DFT results

We ran DFT-r2SCAN on CeNiGe [P6<sub>3</sub>/mmc] and found that its cell volume V is 115.6 Å³ and its number of formula units Z is 2.

When CaZr<sub>4</sub>O<sub>4</sub> [P2/m] is calculated with DFT-r2SCAN, the cell volume V is 148.8 Å³ and the number of formula units Z is 1.